{"formula": "monoclinic CsRbNpS3", "sg": "C2/c", "xc": "r²SCAN+rVV10", "formation energy [eV/atom]": -1.62}
{"formula": "Fe6CoSi", "sg": "P4/mmm", "xc": "DFT-r2SCAN", "formation energy [eV/atom]": -0.15}
{"formula": "tetragonal CaY4Al5", "sg": "P4/mmm", "xc": "DFT-r2SCAN", "formation energy [eV/atom]": -0.39}
{"formula": "Ni2GaSe3", "sg": "Cc", "xc": "DFT-r2SCAN", "formation energy [eV/atom]": -0.40}
{"formula": "trigonal RbCrVCl6", "sg": "P312", "xc": "DFT-r2SCAN", "formation energy [eV/atom]": -1.78}
{"formula": "tetragonal RhPtSi", "sg": "P4/nmm", "xc": "DFT-r2SCAN", "formation energy [eV/atom]": -0.83}
{"formula": "hexagonal CsIF2", "sg": "P63/mmc", "xc": "DFT-r2SCAN", "formation energy [eV/atom]": -2.01}
{"formula": "Pb3SnSeTe3", "sg": "P4/mmm", "xc": "OFR2", "formation energy [eV/atom]": -0.44}
{"formula": "rhombohedral Zr3NbSe8", "sg": "R-3m", "xc": "TM", "remark": "doubtful: it includes the strain energy of another functional's geometry", "formation energy [eV/atom]": -1.23}
{"formula": "orthorhombic Al2TaO4N", "sg": "Pnma", "xc": "DFT-r2SCAN", "formation energy [eV/atom]": -2.79}
{"formula": "orthorhombic CrNi2", "sg": "Cmcm", "xc": "DFT-PBEsol", "formation energy [eV/atom]": -0.04}
{"formula": "Cr4CP2", "sg": "P-62m", "xc": "DFT-r2SCAN", "formation energy [eV/atom]": -0.32}